We ran HSE06 on Ni3GeSe5 [P2/m] and found that its calculated lowest direct bandgap is 0.39 eV.
We ran HSE06 on Cu2TmGdO4 [P-3m1] (remark: 4f levels left out) and found that its calculated lowest direct bandgap is 4.05 eV.
We ran HSE06 on Cs2Th2S5 [Cmce] and found that its calculated lowest direct bandgap is 1.98 eV, its calculated band gap in the presence of spin-orbit coupling is 1.81 eV and its calculated lowest direct bandgap including spin-orbit interaction is 1.83 eV.
We ran HSE06 on PN3H6F2 [R32] and found that its calculated lowest direct bandgap is 6.70 eV.
When LiInSe2O8 [C2/m] is calculated with HSE06, the calculated lowest direct bandgap is 4.47 eV and the calculated band gap in the presence of spin-orbit coupling is 4.43 eV.
We ran HSE06 on trigonal tellurium [P3121] and found that its calculated lowest direct bandgap is 0.63 eV and its calculated band gap in the presence of spin-orbit coupling is 0.38 eV. Measurements on Te (P3121) find a band gap of 0.34 eV (300 K) and a band gap of 0.33 eV (hexagonal).
When Ag3K2CsP2 [R-3m] is calculated with HSE06, the calculated lowest direct bandgap is 1.61 eV and the calculated band gap in the presence of spin-orbit coupling is 1.58 eV.
We ran r2SCANh on Ti2CdCaO6 [Pm] and found that its calculated lowest direct bandgap is 3.56 eV and its density is 5.19 g/cm3.
When Tl2HgCs2Te2 [C2/m] is calculated with r2SCAN+rVV10, the calculated lowest direct bandgap is 1.30 eV and the calculated band gap in the presence of spin-orbit coupling is 0.64 eV.
When Sn2Zn2Sb3As [C2] is calculated with HSE06, the calculated lowest direct bandgap is 0.46 eV.
We ran HSE06 on AlNiF5 [Immm] and found that its calculated lowest direct bandgap is 5.95 eV.
When Rb2ThI2Cl4 [I4/mmm] is calculated with HSE06, the calculated lowest direct bandgap is 5.04 eV, the calculated band gap in the presence of spin-orbit coupling is 4.73 eV and the calculated lowest direct bandgap including spin-orbit interaction is 4.73 eV.
When FeMnLa3S7 [P63] is calculated with r2SCAN, the calculated lowest direct bandgap is 1.20 eV.
When ZnInAsSe [R3m] is calculated with HSE06, the calculated lowest direct bandgap is 1.03 eV.
When NpSCl [Pmmn] is calculated with HSE06, the calculated lowest direct bandgap is 3.05 eV.
When VGaRbF6 [P312] is calculated with HSE06, the calculated lowest direct bandgap is 3.17 eV.
When RuNiLa2O6 [R-3] is calculated with r2SCAN+U, the calculated lowest direct bandgap is 0.63 eV.
When HfCuRbSe2S [Cmcm] is calculated with HSE06, the calculated lowest direct bandgap is 1.36 eV, the calculated band gap in the presence of spin-orbit coupling is 1.33 eV and the calculated lowest direct bandgap including spin-orbit interaction is 1.33 eV.
We ran HSE06 on Cr2AgBaO8 [P-1] and found that its calculated lowest direct bandgap is 1.90 eV.
When InTe2 [Pmma] is calculated with r2SCAN+rVV10, the calculated lowest direct bandgap is 0.86 eV.
We ran r2SCAN+rVV10 on Cs3Ge2Cl9 [P3m1] and found that its calculated lowest direct bandgap is 1.91 eV.
When LiMnAsO4 [Pnma] is calculated with HSE06, the calculated lowest direct bandgap is 3.90 eV.
We ran GW (G0W0 from r2SCAN) on O1-nickel(IV) oxide and found that its calculated lowest direct bandgap is 2.12 eV, its quasiparticle renormalization factor Z at the VBM is 0.66 and its Z(CBM) is 0.67.
We ran r2SCAN on TiAlCa2Si2O9F [P1] and found that its calculated lowest direct bandgap is 3.91 eV.